Computed values

- CaY2Au (Cmcm): r2SCAN ρλ along the worst axis 40.9 ×10⁻¹⁶ Ω m², degree of spin polarization of the current -27 %
- LaNi3Ga2 (P6/mmm): r2SCAN ρλ along the worst axis 29.3 ×10⁻¹⁶ Ω m²
- orthorhombic Mg<sub>3</sub>InBi (#63): r2SCAN+rVV10 ρλ along the worst axis 24.5 ×10⁻¹⁶ Ω m²
- monoclinic Sr<sub>3</sub>Ir<sub>2</sub>C (#15): r2SCAN ρλ along the worst axis 91.1 ×10⁻¹⁶ Ω m²